trigonal ErK$_{3}$Sb$_{2}$O$_{6}$ in P-3m1 was studied in r²SCAN, where its energy offset between the first and second valence bands equals 0.57 eV.

K2MoO2S2 in C2/c was studied in r2SCAN+rVV10, where its energy offset between the first and second valence bands equals 0.47 eV.